Calculated properties

When W2Mo3Si3 (space group Ibam) is calculated with DFT (r2SCAN), the bulk modulus is 270 GPa.
When Ca3MgNi2 (space group C2/m, #12) is calculated with r²SCAN+rVV10 (remark: elastically unstable), the elastic constant (C46) is -13.9 GPa.
We ran r²SCAN with HSE06 band edges on interstitial O in low clinoenstatite MgSiO3 (remark: further charges may be stable) and found that its zero phonon line (electron capture at charge -1) is 3.50 eV and its emission width at 300 K (electron capture at charge -1) is 0.90 eV.
When SrZrV2O8 (space group C2/m, #12) is calculated with DFT (r2SCAN), the volume is 15.4 Å³ per atom.
When LaCo2Ge2 (space group I4/mmm, #139) is calculated with r²SCAN with spin–orbit coupling, the orbital moments (spins along [1 −1 0], Co) is 0.071 μB and the orbital moments (spins along [110], Co) is 0.055 μB.
When SrY2O4 (space group Pnma) (temperature: 300) is calculated with Boltzmann equation in PBEsol, the mean lattice thermal conductivity at 300 K by the Boltzmann equation in PBEsol is 3.90 W/(m K), the lattice thermal conductivity in its worst direction at 300 K by the Boltzmann equation in PBEsol is 2.62 W/(m K), the ratio of the best direction's lattice thermal conductivity to the worst's at 300 K by the Boltzmann equation in PBEsol is 2.41, the mean width of the phonons, as a share of their frequency, at 300 K by the Boltzmann equation in PBEsol is 2.70 % and the share of the lattice thermal conductivity that is tunnelling between modes at 300 K by the Boltzmann equation in PBEsol is 12.00 %. As measured, it has a thermal conductivity of 7.6 W/(m K) (polycrystal, 300 K, 98.8% dense, laser flash).
When C21H14F2O2 (space group P-1, #2) is calculated with r²SCAN with spin–orbit coupling, the valence spin splitting is 0.00 meV, the valence spin splitting coefficient α is 0.00 eV Å, the conduction spin splitting is 0.00 meV and the conduction spin splitting coefficient α is 0.00 eV Å.
We ran DFT (r2SCAN) on La3Ag (space group P4/mmm, #123) and found that its unscreened plasma energy of free electrons is 4.32 eV, its least unscreened plasma energy over polarisations is 4.13 eV, its lowest plasmon is 9.95 eV, its plasmonic quality −ε1/ε2 at 633 nm is 0.68, its sunlight absorbed by an opaque piece is 30 % and its daylight through a 10 nm film is 26 %.
We ran r²SCAN+rVV10 on Rb8Rh3O8 (space group C2/m) and found that its mean Bader basin volume (Rb) is 27.0 Å³, its mean Bader basin volume (Rh) is 27.2 Å³ and its mean Bader basin volume (O) is 17.4 Å³.
We ran HSE06 with spin–orbit coupling on the junction between Si0.125Ge0.875 and Si, pseudomorphic on Si(001) and found that its electron barrier from the first layer into the second is -0.329 eV, its hole barrier from the first layer into the second is 0.918 eV, its calculated first layer's gap is 0.534 eV and its calculated second layer's gap is 1.12 eV.
We ran DFT (r2SCAN) on Nb2C (space group P-3m1, #164) and found that its thermal expansion at 300 K (a) is 5.2 ppm/K, its thermal expansion at 300 K (b) is 5.2 ppm/K and its thermal expansion at 300 K (c) is 3.5 ppm/K. Measurements on Nb2C (phase not stated) find a linear thermal expansion coefficient of 7 10⁻⁶/K (285 to 463 K) and a linear thermal expansion coefficient of 8.7 10⁻⁶/K (along c).
We ran SevenNet-0 (machine-learned potential) on Mn15Co (space group Cmmm, #65) (remark: doubtful; without LO-TO splitting) and found that its highest zone-center phonon frequency is 264 cm⁻¹.